Formula  System  Theory  Thickness t measured between outermost atomic centres [Å]  Average of the 3 shortest interatomic distances from the doping site [Å]  Relative variation of the area per atom [%]
Mo$_{2}$S$_{2}$SeTe  As$_{\mathrm{S}}$ center (site 2 of 2) in a sheet, As doping level: 12.5%  r2SCAN  3.640  2.501  1.476